Calculated properties

La2ScIn2 [C2/m] / r2SCAN / plasma frequency: 1.37 eV / rms Fermi velocity: 1.88 ×10⁵ m/s / resistivity times mean free path: 53.3 ×10⁻¹⁶ Ω m² / lowest plasma frequency: 1.03 eV / highest plasma frequency: 1.69 eV / resistivity times mean free path along best axis: 34.6 ×10⁻¹⁶ Ω m²
Ca3AuIn3Ge2 [P-62m] / r2SCAN / resistivity at 300 K (a): 25 μΩ cm / resistivity at 300 K (c): 22 μΩ cm
Rb₂LiAlSb₂ [Ibam, No. 72] / r²SCAN+rVV10 / distance to the next valence band: 0.02 eV
B-Ta₂O₅ [C2/c, No. 15], Pt interstitial / r²SCAN with HSE06 band edges (remark: further charges may be stable) / unpaired electrons (charge +5): 1 / unpaired electrons (charge +4): 0.00 / unpaired electrons (charge +2): 0.00 / unpaired electrons (charge 0): 0.00
BiHfSbO6 [P-31c] / r2SCAN / electron Frohlich coupling: 2.04 / electron polaron binding: 120 meV / electron polaron mass: 0.70 m_e / hole Frohlich coupling: 2.28 / hole polaron binding: 134 meV / hole polaron mass: 0.94 m_e
Zr₃Cu₂Zn [Fd3̄m, No. 227] / r2SCAN / field gradient Vzz (Zr): -7.58 ×10²¹ V/m² / field gradient's asymmetry (Zr): 0.73 / quadrupole coupling size (Zr): 32.3 MHz / highest NQR line (Zr): 8.92 MHz / field gradient Vzz (Cu): 0.09 ×10²¹ V/m² / field gradient's asymmetry (Cu): 0.00
R3̄m Sb(011̄5)/Cc Ga₂Se₃(010) / r²SCAN+rVV10 (remark: this method failed a lab check: work of separation) / work of separation: 0.32 J/m²
In₇N₂P₂Sb₃ [R3m, No. 160] / PBEsol / density of states within about 0.4 eV of the Fermi level: 0.149 states/eV per atom
FeZr₂F₁₁ [Ibam, No. 72] / r²SCAN+U shifted to the HSE06 gap / onset of direct absorption at 1 per μm: 5.16 eV / computed onset above band gap: 0.03 eV / onset of direct absorption at 10 per μm: 5.74 eV / direct absorption at 589 nm: 0.00 per μm / efficiency of an ideal solar cell 0.5 μm thick by direct absorption: 0.0 %
Na3TiF6 [P21/c] / r²SCAN+U / magnetisation: 0.092 T
CaNiIn4 [Cmcm], (100) surface, ending in CaNiIn4 over CaNiIn4 / r2SCAN / surface energy: 0.86 J/m2
La₃Fe₂Ge₂N₃ [I4/mmm, No. 139] / r2SCAN / mean Bader basin volume (La): 20.0 Å³ / mean Bader basin volume (Fe): 13.5 Å³ / mean Bader basin volume (Ge): 17.3 Å³ / mean Bader basin volume (N): 15.7 Å³
AgAuF₂ [R3̄m, No. 166] / r2SCAN / mean Bader basin volume (Ag): 16.4 Å³ / mean Bader basin volume (Au): 20.8 Å³ / mean Bader basin volume (F): 12.1 Å³
TiRu7 [Cmm2] / PBEsol / density of states within about 0.2 eV of the Fermi level: 0.884 states/eV per atom / shear modulus (Hill average): 172.1 GPa / Young's modulus (Hill average): 435.9 GPa / Poisson's ratio (Hill average): 0.267 / longitudinal speed of sound in a polycrystal: 6.830 km/s / transverse speed of sound in a polycrystal: 3.852 km/s
a-Sb₀.₀₆Se₀.₇₃S₀.₂₁ / r²SCAN+rVV10 (remark: a learned potential made the glass) / density: 3.922 g/cm³ / Young's modulus: 12.1 GPa / mean coordination: 2.06 / mean bond length: 2.346 Å / formation energy: 0.0695 eV/atom
V₄FeGaC₂ [P6̄m2, No. 187] / r²SCAN+SOC / orbital moments (spins along a, Fe): 0.065 μB
Pd₇Se₂ [P2₁/c, No. 14] / r2SCAN / highest phonon frequency: 222 cm-1 / mean phonon frequency: 123 cm-1 / Debye temperature of the mean phonon frequency: 236 K / widest phonon gap: 0 cm-1 / zero point energy: 22.9 meV/atom / isochoric specific heat at 298 K: 0.240 J/(g K)
Ca₃Ga₂P₄ [C2/c, No. 15] / r²SCAN+SOC / undoped Seebeck coefficient with scattering by density of states (900 K): 699 μV/K
Cd2LuSbO6 [C2/m], on the lattice of Ca2LuSbO6 / r2SCAN / computed band gap: 1.99 eV
Ru₂P₂SeS [P2₁, No. 4] / HSE06 / density: 6.772 g/cm³ / mean distance to the nearest neighbour: 2.292 Å
Sr₂Pd₃InGe₄ [P4̄m2, No. 115], neutral O interstitial, relative to the pure elements, supercell of 30 atoms / PBEsol / formation energy: -1.98 eV
MnGeO2 [P21] / r²SCAN+U+rVV10 / electron mass within layers: 0.57 m_e / electron density of states mass: 1.6 m_e / effective density of conduction states at 300 K: 5e+19 per cm³ / distance to the next conduction band of its spin: 0.01 eV / hole mass: 1.6 m_e / hole mass within layers: 1.2 m_e
V₅RhGa₂ [P4̄m2, No. 115] / r²SCAN+SOC / density of states within about 0.2 eV of the Fermi level: 0.535 states/eV per atom
Ta₄CrFe₃ [P4/mmm, No. 123] / r2SCAN / formation energy: -0.02 eV/atom